Calculated properties

* Al2 P1 Sb1 [P-4m2]: GGA-PBE (remark: doubtful: it includes the strain energy of another functional's geometry) mixing enthalpy with respect to F-43m AlP and F-43m AlSb 74.36 meV per atom
* NaZnPO4 [Cmcm]: GGA-PBEsol ρ 3.71 g cm⁻³